DFT results

Q: What does SevenNet-l3i5 (machine-learned potential) give for Sn3CuNi2 in R-3c?
A: The cell volume V (hexagonal axes) is 644.2 Å³ and the number of formula units Z is 6.

Task: estimate the r2SCAN+D3(BJ) result for GeC in P42/mnm.
Answer: cell volume V (Z = 4) 99.64 Å³ and volume per atom 12.46 Å³

Q: What does RPBE give for PtHg4 in Im-3m?
A: The cell volume V is 270.2 Å³ and the number of atoms in the cell is 10.

Q: What does r2SCAN+U give for KSrTiOsO6 in F-43m?
A: The cell volume V (Z = 4) is 478.0 Å³.